Simulation summary

K2LiYI6 (space group R3) was studied in PET-MAD-S 1.6 (machine-learned potential), where its volume of the unit cell (hexagonal axes) equals 1224 Å³ and its number of atoms in the cell equals 30.
Within optB86b-vdW, V$_{2}$Zn$_{2}$C (space group R$\bar{3}$m, no. 166) is found to have a volume of the unit cell (hexagonal axes, 15 atoms) of 186.9 Å³ and a volume per atom of 12.46 Å³.
Within DFT-r2SCAN, Zr$_{6}$TcSb$_{2}$ (space group P$\bar{6}$2m, no. 189) is found to have a volume of the unit cell of 196.6 Å³, a number of atoms in the cell of 9 and a volume per atom of 21.84 Å³.
Within PET-OMAD-S (machine-learned potential), W$_{2}$Co$_{2}$NiRh (space group C2, no. 5) is found to have a volume of the unit cell of 150.3 Å³, a number of atoms in the cell of 12 and a volume per atom of 12.52 Å³.
Within DFT-HSE06, SrHSCl (space group P6$_{3}$mc, no. 186) is found to have a volume of the unit cell (8 atoms) of 233.4 Å³.
Li$_{8}$Ti$_{12}$B$_{32}$F (space group P$\bar{6}$m2, no. 187) was studied in DFT-r2SCAN, where its volume of the unit cell equals 495.5 Å³ and its number of atoms in the cell equals 53.
Li$_{3}$Mg$_{2}$NbO$_{6}$ (space group Fddd, no. 70) was studied in DFT-HSE06, where its volume of the unit cell equals 886.1 Å³ and its number of formula units Z equals 8.
Al3AsSb2 (space group P3m1) was studied in DFT-PBE, where its volume of the unit cell equals 169.6 Å³ and its number of atoms in the cell equals 6.
Within r2SCAN+rVV10, Ta$_{4}$CoNi$_{3}$Si$_{4}$ (space group Pmm2, no. 25) is found to have a volume of the unit cell of 178.5 Å³ and a number of atoms in the cell of 12.
Bi3OTe3 (space group P63/m) was studied in r2SCAN+rVV10, where its volume of the unit cell (Z = 2) equals 453.7 Å³.
Sc$_{3}$In$_{2}$GaN$_{6}$ (space group P2/m, no. 10) was studied in DFT-r2SCAN, where its volume of the unit cell equals 139.0 Å³, its number of atoms in the cell equals 12 and its volume per atom equals 11.58 Å³.
NaAg$_{3}$Fe$_{4}$F$_{12}$ (space group Pm, no. 6) was studied in PBE+U, where its volume of the unit cell (20 atoms) equals 268.8 Å³ and its volume per atom equals 13.44 Å³.